First-principles data

When LaCdAsO [P4/nmm] is calculated with r2SCAN+rVV10, the cell volume (8 atoms) is 163.4 Å³.
When Cd7S5Se2 [R3m] is calculated with PBE, the unit cell volume (hexagonal axes) is 1141 Å³ and the number of atoms in the cell is 42.
We ran r²SCAN on Hf₂Ni₃Ge₄ [Cmce] and found that its unit cell volume is 520.2 Å³ and its number of formula units Z is 4.
When SrAgGa₂Sn [Imm2] is calculated with r²SCAN, the conventional cell volume (10 atoms) is 233.5 Å³.
We ran r²SCAN on Ca₂PdH₄ [I4/mmm] and found that its unit cell volume (Z = 2) is 173.6 Å³ and its volume per atom is 12.40 Å³.
We ran r²SCAN on As₂Sn₂O₇ [Fd-3m] and found that its unit cell volume (Z = 8) is 1075 Å³.
When caesium tetrabromozincate [Pnma] is calculated with r2SCAN+rVV10, the conventional cell volume (Z = 4) is 1029 Å³.
When RbHg₂InTe₄ [I222] is calculated with PBEsol, the unit cell volume is 593.9 Å³ and the number of atoms in the cell is 16.
We ran r²SCAN on Se₂S [P2₁/c] and found that its unit cell volume is 353.5 Å³ and its number of atoms in the cell is 12.
When YNiGa₂ [Cmcm] is calculated with PBEsol, the volume of the unit cell is 267.4 Å³ and the number of atoms in the cell is 16.
When YRhZn [Pnma] is calculated with r²SCAN, the cell volume is 224.2 Å³, the number of atoms in the cell is 12 and the volume per atom is 18.68 Å³.
When chalcopyrite silver gallium disulfide [I-42d] is calculated with revPBE, the unit cell volume (Z = 4) is 365.1 Å³.
When Nb8TaAl3Mo4 [Pm-3m] is calculated with PBEsol, the unit cell volume (16 atoms) is 265.9 Å³.
When NbCrPt₆ [P-6m2] is calculated with HSE06, the volume of the unit cell is 122.1 Å³ and the number of atoms in the cell is 8.
We ran PET-OMAD-S (machine-learned potential) on CuGaSSe [Aem2] and found that its unit cell volume is 637.2 Å³ and its number of atoms in the cell is 32.
When MgCdZn₂O₄ [Pmm2] is calculated with PET-OMAD-S+D3(BJ) (machine-learned potential), the cell volume is 100.2 Å³ and the number of atoms in the cell is 8.